Calculated properties

According to DFT-r2SCAN, TaSiC₂ [P3m1, #156] has a unit-cell volume of 143.5 Å³ and a number of atoms in the cell of 12.
At the GFN1-xTB (tight binding) level, Sn₃Ge₂Si [P3m1, #156] shows a unit-cell volume (Z = 1) of 168.1 Å³.
At the r²SCAN+U level, Ba₄CoO₅ [P4/nmm, #129] shows a unit-cell volume (20 atoms) of 378.2 Å³ and a volume per atom of 18.91 Å³.
According to DFT-PBE, CaAl₂ZrO₆ [P4/mmm, #123] has a unit-cell volume of 100.6 Å³ and a number of atoms in the cell of 10.
According to DFT-r2SCAN, zinc-blende gallium nitride has a unit-cell volume of 93.51 Å³ and a number of atoms in the cell of 8.
According to PET-OMAD-S (machine-learned potential), TaVRe [Imma] has a unit-cell volume (Z = 4) of 184.1 Å³ and a volume per atom of 15.34 Å³.
According to DFT-PBE, Ga₅Al₃N₈ [P3m1, #156] has a unit-cell volume of 181.4 Å³ and a number of formula units Z of 1.
According to r²SCAN+rVV10, Ta2CS2 [P3m1] has a unit-cell volume (Z = 1) of 79.15 Å³.
At the PET-OMat-S (machine-learned potential) level, Mg2STe [R3m] shows a unit-cell volume (hexagonal axes) of 682.0 Å³ and a number of formula units Z of 6.
According to r²SCAN+U, Ca₂MnNpO₆ [R3̄, #148] has a unit-cell volume (hexagonal axes) of 397.8 Å³ and a number of atoms in the cell of 30.
At the DFT-r2SCAN level, MoCr2Ga [Ama2] shows a unit-cell volume (16 atoms) of 219.8 Å³.
At the DFT-r2SCAN level, InSeO₃F [P1̄, #2] shows a unit-cell volume of 171.9 Å³ and a number of atoms in the cell of 12.